First-principles data

EuPd2Ga (space group Pnma)
functional: PBE+U
remark: another spin order may be lower
net magnetic moment per formula unit: 7.11 μB

VW2MoS8 (space group P3m1)
functional: LDA
magnetic moment: 0.00 μB/formula unit